Q: What does DFT-r2SCAN give for Ba1 Ge2 In4 in P4_2/mnm, tetragonal?
A: The volume of the unit cell is 378.9 Å³ and the number of formula units Z is 2.

Task: estimate the AM05 result for Sc2BiS in C2/m.
Answer: cell volume V (Z = 2) 170.3 Å³

Task: estimate the DFT-PBE result for La1 O8 Ta2 Y1 in P2, monoclinic.
Answer: unit-cell volume (Z = 1) 160.3 Å³

Q: What does DFT-r2SCAN give for Ag1 Cr1 Pd2 in P4/mmm, tetragonal?
A: The unit cell volume is 61.66 Å³ and the number of atoms in the cell is 4.

Task: estimate the DFT-PBE result for B2 S1 Zr2 in P6_3/mmc, hexagonal.
Answer: unit cell volume 131.4 Å³ and number of formula units Z 2

Q: What does DFT-r2SCAN give for Mn3 Zn11 in Immm, orthorhombic (remark: doubtful)?
A: The cell volume V is 409.6 Å³, the number of formula units Z is 2 and the volume per atom is 14.63 Å³.

Q: What does DFT-r2SCAN give for Ba1 F6 Sn1 Zn1 in P3, trigonal?
A: The conventional cell volume is 134.6 Å³, the number of atoms in the cell is 9 and the volume per atom is 14.96 Å³.

Q: What does r²SCAN+rVV10 give for NaOH·2H2O in Pmm2, orthorhombic?
A: The volume of the conventional unit cell (Z = 1) is 68.94 Å³.

Q: What does DFT-r2SCAN give for Hf4 O1 V2 in Fd-3m, cubic?
A: The unit cell volume is 1893 Å³ and the number of formula units Z is 16.

Q: What does DFT-r2SCAN give for Ag1 B2 O6 Ta1 in R-3, rhombohedral?
A: The unit-cell volume (hexagonal axes) is 337.2 Å³ and the number of atoms in the cell is 30.

Q: What does DFT-r2SCAN give for Ag2 Bi1 K4 Sb1 in Amm2, orthorhombic?
A: The unit cell volume is 560.0 Å³, the number of atoms in the cell is 16 and the volume per atom is 35.00 Å³.

Task: estimate the PET-MAD-S 1.6 (machine-learned potential) result for Ba1 Pb3 Se6 Sr2 in C2/m, monoclinic.
Answer: unit-cell volume 748.0 Å³, number of atoms in the cell 24 and volume per atom 31.17 Å³